Computed values

compound & symmetry & method & result \\
\hline
rhombohedral BaCa$_{2}$Zn$_{2}$Si$_{2}$ & R$\bar{3}$m & DFT (r2SCAN) & modulus of the calcium nuclear quadrupole coupling e²Qq/h 2.06 MHz; highest NQR transition frequency for Ca 0.441 MHz; zz component of the Zn electric-field-gradient tensor in its principal axis system 5.20 ×10²¹ V/m²; asymmetry parameter η of the Zn EFG tensor 0.00; modulus of the zinc nuclear quadrupole coupling e²Qq/h 15.3 MHz; highest NQR transition frequency for Zn 4.60 MHz \\
hexagonal Bi$_{2}$Cu$_{2}$Al$_{2}$S$_{3}$Cl$_{8}$ & P6$_{3}$/m & r²SCAN+rVV10 & modulus of the aluminum nuclear quadrupole coupling e²Qq/h 5.13 MHz; highest NQR transition frequency for Al 1.54 MHz; zz component of the S electric-field-gradient tensor in its principal axis system -6.56 ×10²¹ V/m²; asymmetry parameter η of the S EFG tensor 0.34; modulus of the sulfur nuclear quadrupole coupling e²Qq/h 11.0 MHz; highest NQR transition frequency for S 5.61 MHz \\
hexagonal MgHf$_{2}$Zr$_{6}$ & P$\bar{6}$m2 & DFT (r2SCAN) & modulus of the hafnium nuclear quadrupole coupling e²Qq/h 995 MHz; highest NQR transition frequency for Hf 213 MHz \\
trigonal Rb$_{3}$Zn$_{2}$VF$_{9}$ & P$\bar{3}$m1 & r²SCAN+U & modulus of the vanadium nuclear quadrupole coupling e²Qq/h 0.027 MHz; highest NQR transition frequency for V 0.006 MHz \\